First-principles data

Nb₂GaC MAX phase was studied in r2SCAN, where its n(C 2p) per atom summed over filled states equals 3.1 and its centre of gravity of the occupied C 2p states with respect to the Fermi energy equals -4.76 eV.